Calculated properties

In experiments on SrMoO4 (I41/a), the formation enthalpy is -370 kcal/mol (298 K). According to GGA-PBE, tetragonal strontium molybdate has a ΔEf of -2.57 eV per atom. According to PET-OMat-S (machine-learned potential), VTa2C3 (P-3m1, #164) has a ΔEf of -0.56 eV per atom. According to GGA-PBE, platinum digermanide (Pnnm, #58) has a ΔEf of -0.34 eV per atom. According to r²SCAN+U, CoSbF8 (P-1, #2) has a ΔEf of -2.29 eV per atom. According to r2SCAN meta-GGA, Hf2Zr2In (P21/m, #11) has a ΔEf of -0.16 eV per atom. According to r2SCAN meta-GGA, KCu3Sb5 (P6/mmm) has a ΔEf of 0.02 eV per atom. At the GGA-PBE level, Sr2ZnP2 (P-6m2, #187) shows a ΔEf of -0.82 eV per atom. At the DFT-LDA level, In2ScN3 (P-3m1, #164) (remark: doubtful: it includes the strain energy of another functional's geometry) shows a ΔEf of -0.97 eV per atom.